Computed values

Q: What does PBEsol give for Ca3Cd2 (Immm)?
A: The cell volume is 304.4 Å³ and the number of formula units Z is 2.

Q: What does PBEsol give for LiLuPtIn (F-43m)?
A: The unit cell volume is 288.8 Å³ and the number of formula units Z is 4.

Q: What does PBE give for CdMgSSe (Pmm2)?
A: The cell volume is 105.4 Å³ and the number of formula units Z is 1.

Q: What does r2SCAN give for HfRhIn5 (P4/mmm)?
A: The unit cell volume is 150.8 Å³ and the number of atoms in the cell is 7.

Task: estimate the PBEsol result for B2 TiPt.
Answer: unit cell volume (2 atoms) 30.95 Å³ and volume per atom 15.47 Å³

Q: What does PBEsol give for Pb6GeSn5 (P3m1)?
A: The unit cell volume is 442.0 Å³, the number of atoms in the cell is 12 and the volume per atom is 36.84 Å³.

Task: estimate the LDA result for SnHf2SiO8 (Cmmm).
Answer: conventional cell volume 258.9 Å³ and number of atoms in the cell 24

Q: What does r2SCAN give for SrCuPaS4 (P21/m)?
A: The unit cell volume is 309.5 Å³ and the number of formula units Z is 2.

Q: What does r²SCAN+rVV10 give for RhSeI (P21/m)?
A: The unit cell volume is 154.1 Å³ and the number of atoms in the cell is 6.

Task: estimate the r2SCAN result for Co2NiPd6 (C2/m).
Answer: unit cell volume (Z = 2) 248.6 Å³

Task: estimate the MACE-MPA-0 (machine-learned potential) result for LuGaGe (Imma).
Answer: unit cell volume 236.2 Å³ and number of formula units Z 4

Task: estimate the r2SCAN result for CuNi3O4 (C2/m).
Answer: cell volume V 295.0 Å³ and number of atoms in the cell 32